DFT results

* diamond-cubic Ge (space group Fd-3m), Al on Ge's site next to B on Ge's site: HSE06 (remark: shallow levels aren't counted) sole stable charge state q -2 e